First-principles data

| compound | space group | method | result |
|---|---|---|---|
| cubic spinel Ge$_3$N$_4$ | - | r2SCANh | cell volume V (56 atoms) 548.2 Å³ |
| tetragonal ScAlN$_2$ | P4/mmm | PBEsol | cell volume V 39.71 Å³; number of formula units Z 1; volume per atom 9.928 Å³ |
| cubic MoNi$_2$Sn | Fm$\bar{3}$m | PBEsol | cell volume V (Z = 4) 221.7 Å³ |
| rhombohedral CsGdSe$_2$ | R$\bar{3}$m | PBEsol | cell volume V (hexagonal axes, Z = 3) 382.7 Å³ |
| K3O4Br | I4/mmm | PBEsol | cell volume V (16 atoms) 352.8 Å³; volume per atom 22.05 Å³ |
| gadolinium orthoferrite (GdFeO3) | Pnma | vdW-DF3-opt2 | cell volume V (Z = 4) 228.2 Å³ |
| rock-salt InAs | Fm$\bar{3}$m | PBE | cell volume V 189.8 Å³; number of atoms in the cell 8 |
| tetragonal Bi$_2$PdHfSe$_6$ | P4/mmm | r2SCAN+rVV10 | cell volume V 262.4 Å³; number of atoms in the cell 10; volume per atom 26.24 Å³ |
| hexagonal MgYTl | P$\bar{6}$2m | SevenNet-0 (machine-learned potential) | cell volume V (Z = 3) 232.7 Å³ |
| orthorhombic Cu$_5$Al$_6$ | Immm | BEEF-vdW | cell volume V 313.0 Å³; number of formula units Z 2 |
| cubic HfNi$_3$ | Pm$\bar{3}$m | PBEsol | cell volume V (Z = 1) 49.87 Å³ |
| monoclinic TiVC | Cm | PBEsol | cell volume V 209.0 Å³; number of formula units Z 6; volume per atom 11.61 Å³ |
| cubic YHg | Pm$\bar{3}$m | PBE | cell volume V 51.95 Å³; number of atoms in the cell 2; volume per atom 25.97 Å³ |
| orthorhombic CaSO$_4$ | Cmcm | PBE | cell volume V 348.5 Å³; number of formula units Z 4 |
| tetragonal Ti$_2$NbSn | P4$_2$/mmc | r2SCAN | cell volume V (8 atoms) 146.5 Å³ |
| tetragonal Ac$_4$Ag$_4$O$_4$SeS$_3$ | I4mm | MACE-MPA-0 (machine-learned potential) | cell volume V 657.4 Å³; number of atoms in the cell 32 |